First-principles data

| Formula | Symmetry | Theory | Result |
|---|---|---|---|
| scheelite WSrO₄ | No. 88 | rev-vdW-DF2 | unit-cell volume 356.9 Å³; number of atoms in the cell 24; volume per atom 14.87 Å³ |
| Rh₃Ca₂Ge | No. 166 | r²SCAN | unit-cell volume (hexagonal axes, 18 atoms) 316.3 Å³ |
| Mo₈Ga₁₅ScO₄₈ | No. 42 | r2SCANh | volume of the unit cell (288 atoms) 2966 Å³; volume per atom 10.30 Å³ |
| ordered Cs₀.₅K₀.₅HI₂ | No. 97 | CHGNet 0.3.0 (machine-learned potential) | unit-cell volume (16 atoms) 638.8 Å³; volume per atom 39.92 Å³ |